Computed values

Calculations on NbW3S8 [Pmm2] with r²SCAN+rVV10 yield a states at Fermi level with spin-orbit coupling of 0.22 per eV per atom and a cohesive energy with spin-orbit coupling of 5.57 eV/atom.
With r2SCAN, we obtain for YNi2Ge3 [I4/mmm, no. 139] a field gradient Vzz (Y) of 0.88 ×10²¹ V/m² and a field gradient's asymmetry (Y) of 0.00.
With r2SCAN, we obtain for Y6Cu5Al [Cmmm, no. 65] a field gradient Vzz (Al) of 0.51 ×10²¹ V/m², a field gradient's asymmetry (Al) of 0.98, a quadrupole coupling size (Al) of 1.82 MHz and a highest NQR line (Al) of 0.484 MHz.
With r2SCAN, we obtain for RhPd6Pt5 [Immm] a formation energy of -0.01 eV per atom.
Calculations on F-43m InAs(110) on I-42d CuGaTe2(110) with r²SCAN+rVV10 with dielectric-dependent hybrid r²SCAN band edges yield a valence offset (film less substrate) of -0.28 eV.
With r2SCAN, we obtain for YAu2(SO4)4 [C2/m, no. 12] an elastic constant (C11) of 90.9 GPa, an elastic constant (C12) of 24.6 GPa, an elastic constant (C13) of 8.5 GPa, an elastic constant (C22) of 150 GPa, an elastic constant (C23) of 44.2 GPa and an elastic constant (C33) of 84.8 GPa.
Calculations on Y7H2O7F5 [R3, no. 146] with HSE06 yield a computed band gap of 5.41 eV.
With LDA, we obtain for Hg2Cd3S3Te2 [R3m] a volume of 28.0 Å³ per atom.
Calculations on Mg3CdZn2Te6 [Cm, no. 8] with r2SCAN yield a formation energy of -0.80 eV per atom.
Calculations on the (112) surface of LaAgTe2 [P21/c] with r2SCAN (remark: perhaps lowered by a distortion) yield a surface energy of 0.47 J/m².
Calculations on mobile holes (h⁺) in Ba2ScGaO5 [Imma, no. 74] with r²SCAN + spin-orbit coupling yield a Seebeck coefficient at 900 K (doping 1e+18 per cm³) of 756 μV/K, a Seebeck coefficient at 900 K (doping 1e+19 per cm³) of 558 μV/K, a Seebeck coefficient at 900 K (doping 1e+20 per cm³) of 361 μV/K and a Seebeck coefficient at 900 K (doping 1e+21 per cm³) of 174 μV/K.
Calculations on mobile holes (h⁺) in Bi3(TeO6)(BO3) [P6_3, no. 173] with HSE06 + spin-orbit coupling yield a highest power factor over relaxation time (300 K) of 9.8 ×10¹⁰ W/(m K² s), a highest power factor over relaxation time (600 K) of 18 ×10¹⁰ W/(m K² s) and a highest power factor over relaxation time (900 K) of 22 ×10¹⁰ W/(m K² s).
With r2SCAN, we obtain for K4FeTe3 [Cc, no. 9] a largest atomic moment of 3.32 μB, a magnetisation of 0.00 T and a lead of parallel spins over the best other order of -7 meV per magnetic atom.
Calculations on MgHgSnS4 [Imma] with r2SCAN yield an energy above hull of 3 meV/atom, a cohesive energy of 3.22 eV/atom, a density of 4.99 g/cm³ and a formation energy with spin-orbit coupling of -0.758 eV/atom.
With HSE06, we obtain for a Sr vacancy defect in ordered Ba0.25Sr0.75F2 [Pm-3m, no. 221] (remark: further charges may be stable) a transition level above valence band (-1/-2) of 1.62 eV and a transition level below conduction band (-1/-2) of 7.01 eV.
Calculations on Ta4MnFe3 [P4/mmm] with r2SCAN yield a formation energy of -0.07 eV per atom.
With r²SCAN+rVV10, we obtain for MoO3(100) covered by K2Pt(111) a work of separation of 1.64 J/m², a shortest distance across of 2.02 Å and an interface dipole of -4.28 eV.
With r²SCAN+U and HSE06, we obtain for alpha-quartz-type FePO4 [P3121] (remark: signs depend on the cell's orientation) a piezoelectric strain coefficient (d11) of 4.8 pC/N and a piezoelectric strain coefficient (d14) of -1.4 pC/N.
With r2SCAN, we obtain for La2NiPt3Zn4 [P-4m2] an absorption of a small sphere in water (400 to 700 nm) of 20 μm²/μm³ and an absorption of a small sphere in water (700 to 1350 nm) of 5.2 μm²/μm³.
Calculations on Rb2ZnSbH [P21/m] with r²SCAN+rVV10 yield a mean electron effective mass of 0.66 electron masses.
Calculations on ordered Sn0.25Ge0.75S [Pm, no. 6] with HSE06 + spin-orbit coupling yield a undoped conductivity over relaxation time (best conducting, 900 K) of 0.0016 ×10¹⁸ per Ω m s, a undoped conductivity over relaxation time (second, 900 K) of 0.0012 ×10¹⁸ per Ω m s and a undoped conductivity over relaxation time (third, 900 K) of 0.0012 ×10¹⁸ per Ω m s.
With r²SCAN with HSE06 band edges, we obtain for Cl on O's site in MgZnO2 [Pmc21] (site 2a at 0 0.16 0.62) (remark: further charges may be stable) a transition level above valence band (+1/0) of 3.77 eV and a transition level below conduction band (+1/0) of 0.08 eV.
With HSE06, we obtain for the (101) surface of ordered Mg0.8Zn0.2O [C2/m, no. 12] (Mg4ZnO5-terminated, with Mg4ZnO5 beneath, from the bulk band edges) a surface ionization energy of 5.97 eV.
With r²SCAN+rVV10 shifted to the HSE06 gap, we obtain for C26H26F6N8O6Si [P-1, no. 2] a computed onset above band gap of 0.12 eV, an onset of direct absorption at 10 per μm of 3.19 eV, a direct absorption at 589 nm of 0.00 per μm and an efficiency of an ideal solar cell 0.5 μm thick by direct absorption of 4.0 %.
Calculations on BiPt2O4 [I41/a] with r2SCAN yield a states at the Fermi level per eV per atom of its element (Bi 6s) of 0.11, a states at the Fermi level per eV per atom of its element (Bi 6p) of 0.030, a states at the Fermi level per eV per atom of its element (Pt 5d) of 0.52 and a states at the Fermi level per eV per atom of its element (O 2p) of 0.22.
Calculations on BaZnGa3 [I4mm, no. 107] with PBEsol (remark: without LO-TO splitting) yield a highest zone-center phonon frequency of 184 cm⁻¹.
Calculations on MgCoIn4 [I4/mcm, no. 140] with r2SCAN yield a states at the Fermi level of 0.50 per eV per atom.
With r²SCAN+rVV10, we obtain for a neutral Hg vacancy defect in ordered Hg0.5Cd0.5S [Pna2_1, no. 33] (Hg-rich chemical potentials) a change of net moment of 0.0 μB.
With optB86b-vdW, we obtain for NaHSe [P21/m] a computed smallest direct gap of 2.483 eV.
Calculations on the (201) surface of Ba3PdAs2 [Pnma, no. 62] with r2SCAN (remark: may be polar) yield a surface energy of 0.57 J/m².
Calculations on YCoC [Pmmm, no. 47] with r²SCAN, Reuss's bound at 300 K yield a Reuss bulk modulus at 300 K by r2SCAN of 128.2 GPa.
Calculations on a S vacancy defect in Ga2TeS2 [Cc, no. 9] (at (0.19, 0.09, 0.61) on Wyckoff site 4a, growth optimized to form this defect) with r²SCAN+rVV10 with HSE06 band edges yield a formation energy with Fermi level at valence band top (charge +2) of 0.46 eV, a formation energy with Fermi level at valence band top (charge +1) of 1.06 eV, a formation energy with Fermi level at valence band top (charge 0) of 0.94 eV, a formation energy with Fermi level at valence band top (charge -1) of 2.83 eV and a formation energy with Fermi level at valence band top (charge -2) of 4.76 eV.